Within r²SCAN, Cr4SiSe8 [F-43m] is found to have a mean field temperature of 276 K, a Curie Weiss temperature of 225 K, a magnon bandwidth of 67 meV and a fastest magnon speed of 3.5 km/s.

Within r²SCAN, CaRhSbO$_6$ [P$\bar{3}$1c, no. 163] is found to have a mean field temperature of 301 K and a Curie Weiss temperature of 301 K.